{"compound": "Na2PtI6", "space_group": "R-3, No. 148", "system": "ε_[11-20] = -3%, uniaxial", "method": "rVV10", "remark": "without LO-TO splitting", "highest zone-center phonon frequency [cm-1]": 165}
{"compound": "C18H16CdN14O2", "space_group": "P-1, No. 2", "method": "HSE06", "calculated band gap [eV]": 3.98}
{"compound": "monolayer ZrSe2 on Y(0001)", "method": "r2SCAN+rVV10", "remark": "the sheet didn't stay whole", "unrelaxed work of separation [J/m²]": 2.29, "spacing [Å]": 2.22, "work function of the contact [eV]": 3.36, "change of vacuum level on adding the sheet [eV]": 1.64}
{"compound": "Cu5ZnGe", "space_group": "Cmmm, No. 65", "method": "r2SCAN", "width of hyperbolic range [eV]": 0.00, "mean interband ε2 from 800 to 2500 nm": 43}
{"compound": "Ag3SeF", "space_group": "P21/c, No. 14", "method": "r2SCAN", "energy above hull [meV/atom]": 0.0, "cohesive energy [eV/atom]": 2.98, "density [g/cm³]": 7.83}
{"compound": "actinium oxychloride", "space_group": "P4/nmm, No. 129", "system": "temp. 600 K", "method": "r2SCAN", "median speed (heat carriers along the worst direction) [km/s]": 1.4, "median lifetime (heat carriers along the worst direction) [ps]": 6.8}
{"compound": "Au2SnO4", "space_group": "Amm2", "method": "r2SCAN+rVV10", "volume [Å³/atom]": 14.2}
{"compound": "Ba5V5O14", "space_group": "P-3m1, No. 164", "system": "Bi at the vanadium position (site 2 of 3), substituted fraction x = 1/5", "method": "HSE06", "density of states within about 0.4 eV of the Fermi level [states/eV per atom]": 0.085, "spin polarisation near the Fermi level [%]": 99.11, "net spin moment of the cell [μB]": 1, "largest spin moment on one atom [μB]": 1.426}
{"compound": "Rb6AmO6", "space_group": "R-3, No. 148", "method": "r2SCAN", "electrons per atom (filled shells, O 2p)": 5.0, "band centre from the valence band top (filled shells, O 2p) [eV]": -1.90}
{"compound": "AgInSnTe4", "space_group": "I-4, No. 82", "method": "r2SCAN+rVV10 and r2SCAN", "remark": "signs depend on the cell's orientation", "piezoelectric strain coefficient (d14) [pC/N]": 5.6, "piezoelectric strain coefficient (d15) [pC/N]": 5.9, "piezoelectric strain coefficient (d31) [pC/N]": 5.5, "piezoelectric strain coefficient (d36) [pC/N]": 7.5}
{"compound": "Ba4Ga4SnSe12", "space_group": "P-421c, No. 114", "method": "r2SCAN+rVV10", "distance to the next valence band [eV]": 0.00}
{"compound": "InAlTe3", "space_group": "Cc, No. 9", "system": "temp. 300 K", "method": "r2SCAN+rVV10", "lattice thermal conductivity (a) [W/(m K)]": 2.6, "lattice thermal conductivity (b) [W/(m K)]": 1.8, "lattice thermal conductivity (c) [W/(m K)]": 2.8}